Simulation summary

| Crystal | Space group | Theory | Spectral width of the hyperbolic regime [eV] | Mean ε2 over 800–2500 nm (interband only, no Drude term) |
|---|---|---|---|---|
| Ag3Al6Zn | P-3m1, trigonal | r2SCAN | 0.00 | 94 |
| La2Al | Pnma | r2SCAN | 0.00 | 45 |
| Ba2Pd4Zn3Ga | P-4m2 | r2SCAN | 0.00 | 40 |
| AgCa5Zn4 | P4/mmm, tetragonal | r2SCAN | 0.00 | 13 |
| Ge2La3Ni4 | C2/m, monoclinic | r2SCAN | 0.00 | 40 |
| In6IrMg12 | R-3, rhombohedral | r2SCAN | 0.00 | 84 |
| Au6InY2 | P-3m1, trigonal | r2SCAN | 0.00 | 53 |
| AgIn5Sc2 | Pbam, orthorhombic | r2SCAN | 0.00 | 39 |
| Al2MgPd5 | Pbam, orthorhombic | r2SCAN | 0.00 | 53 |
| As4PtRh3Sr2 | P-4m2, tetragonal | r2SCAN | 0.00 | 31 |